Calculated properties

Compound & Space group & Method & Remark & Result \\
\hline
Xe & Fm-3m & PET-OMat-S+D3(BJ) (machine-learned potential) & - & volume of the unit cell (4 atoms) 251.3 Å³ \\
In4PAsSb2 & #121 & r2SCAN & - & unit cell volume 990.7 Å³; number of atoms in the cell 32; volume per atom 30.96 Å³ \\
BaLaAuTe3 & P21/m & r2SCAN & doubtful: this method may have relaxed the cell to another structure than the given one & unit cell volume (12 atoms) 435.6 Å³; volume per atom 36.30 Å³ \\
Cm5Nb2O12 & C2/m & r2SCAN & - & unit cell volume 552.9 Å³; number of atoms in the cell 38 \\
CsKPa2Si4O14 & #38 & r2SCAN & - & volume of the conventional unit cell 752.8 Å³; number of formula units Z 2 \\
MgNb2O6 & #13 & PBEsol & - & conventional cell volume 416.3 Å³; number of atoms in the cell 36 \\
Ni2Ge & #194 & r2SCAN+rVV10 & - & conventional cell volume (Z = 2) 68.34 Å³; volume per atom 11.39 Å³ \\
Cs2CaO2 & #164 & WC & - & unit cell volume (5 atoms) 114.9 Å³ \\
K2ZnTe2 & #72 & r2SCAN+rVV10 & - & volume of the unit cell 694.4 Å³; number of formula units Z 4 \\
β-MgMoO4 & #12 & MS2 & - & unit cell volume 640.8 Å³; number of formula units Z 8; volume per atom 13.35 Å³ \\
SnGeSSe & P3m1 & PBEsol & - & unit-cell volume 95.16 Å³; number of formula units Z 1; volume per atom 23.79 Å³ \\
Pb2CGe & Cm & PBE & - & cell volume 587.8 Å³; number of formula units Z 6; volume per atom 24.49 Å³ \\
AlPS4 & #16 & PET-OMAD-S+D3(BJ) (machine-learned potential) & doubtful: it relaxed to a cell whose proportions differ from the given one's by over 8% & unit cell volume (12 atoms) 273.0 Å³ \\
LiTl3Ga3Bi & #99 & SevenNet-0 (machine-learned potential) & - & unit cell volume (Z = 1) 201.7 Å³; volume per atom 25.21 Å³ \\
orthorhombic CrAs & - & PBE & - & unit-cell volume (Z = 4) 127.4 Å³ \\
Ca3Ga8 & Immm & PBEsol & - & unit cell volume 457.1 Å³; number of formula units Z 2; volume per atom 20.78 Å³ \\
InB4N5 & Imm2 & GFN1-xTB (tight binding) & doubtful: it relaxed to a cell whose proportions differ from the given one's by over 8% & unit cell volume 156.2 Å³; number of formula units Z 2 \\
Ta2CrCu & #225 & GAM & - & unit cell volume 241.6 Å³; number of formula units Z 4 \\
LiFeAs & P4/nmm & PBEsol & - & cell volume 85.45 Å³; number of atoms in the cell 6 \\
ZnFeAuSe3 & #4 & r2SCAN+rVV10 & - & unit cell volume 2169 Å³; number of atoms in the cell 96 \\
Sr2RhCu & #160 & r2SCAN & - & unit-cell volume (hexagonal axes) 374.4 Å³; number of formula units Z 3; volume per atom 31.20 Å³ \\
Sn2SeS & #123 & r2SCAN+rVV10 & - & unit cell volume 101.9 Å³; number of formula units Z 1 \\
Ge2TaSbTe5 & #156 & rev-vdW-DF2 & - & cell volume V 256.7 Å³; number of formula units Z 1; volume per atom 28.52 Å³ \\
NaLiScSbS4 & #10 & PBEsol & - & unit-cell volume (Z = 1) 158.3 Å³ \\
Ti8Pt & I4/mmm & SevenNet-0 (machine-learned potential) & doubtful: it relaxed to a cell whose proportions differ from the given one's by over 8% & unit cell volume (18 atoms) 299.3 Å³ \\
InB2NAsP & #6 & PBEsol & - & unit cell volume (Z = 2) 164.2 Å³ \\
MoRuP2 & #194 & r2SCAN & - & cell volume V 114.1 Å³; number of formula units Z 2 \\
Bi5Nb3O15 & #30 & r2SCAN+rVV10 & - & unit cell volume 646.8 Å³; number of atoms in the cell 46 \\
SrCaIn4O8 & #160 & r2SCAN & - & cell volume V (hexagonal axes, 42 atoms) 616.1 Å³ \\
GeSiS4 & #14 & r2SCAN & - & conventional cell volume (48 atoms) 1332 Å³; volume per atom 27.75 Å³ \\
Sr2HfRuO6 & #124 & PBE & - & cell volume 263.6 Å³; number of formula units Z 2 \\
AlAgCu2 & #164 & EAM (force field) & - & unit cell volume (Z = 1) 58.58 Å³ \\